First-principles data

Within r2SCAN+U, Li4NiMn3(PO4)4 (space group Pm, no. 6) is found to have a zz component of the Ni electric-field-gradient tensor in its principal axis system of -1.63 ×10²¹ V/m², an EFG asymmetry (Ni) of 0.00, a magnitude of the Ni quadrupole coupling constant of 6.37 MHz and a position of the highest-frequency peak in the nickel NQR spectrum of 3.19 MHz.